Calculated properties

Q: What does vdW-DF-cx give for FeCoPdNi (Pmmm)?
A: The conventional cell volume (4 atoms) is 47.63 Å³.

Task: estimate the AM05 result for BaCaY4O8 (F-43m).
Answer: conventional cell volume 923.6 Å³ and number of formula units Z 4